Simulation summary

| formula | symmetry | functional | result |
|---|---|---|---|
| RuV2Te6 | C2/c | r2SCAN+rVV10 | energy above hull 206 meV/atom; cohesive energy 3.81 eV/atom; states at Fermi level 0.29 per eV per atom; unenhanced Sommerfeld coefficient 6.21 mJ/(mol K²); density 6.24 g/cm³; formation energy with spin-orbit coupling -0.290 eV/atom |
| Ti4MnRh5 | P4/mmm, #123 | r²SCAN | energy above hull 25 meV/atom; cohesive energy 5.68 eV/atom; states at Fermi level 0.86 per eV per atom; unenhanced Sommerfeld coefficient 20.2 mJ/(mol K²); density 8.63 g/cm³ |
| Ti5Ir4Zn | P4/mmm, #123 | r²SCAN | energy above hull 80 meV/atom; cohesive energy 6.09 eV/atom; states at Fermi level 0.98 per eV per atom; unenhanced Sommerfeld coefficient 23.0 mJ/(mol K²); density 11.9 g/cm³; formation energy with spin-orbit coupling -0.747 eV/atom |
| NiMnSe4 | P2/m, #10 | r2SCAN+rVV10 | energy above hull 42 meV/atom; cohesive energy 3.67 eV/atom; states at Fermi level 0.33 per eV per atom; unenhanced Sommerfeld coefficient 4.68 mJ/(mol K²); density 5.85 g/cm³ |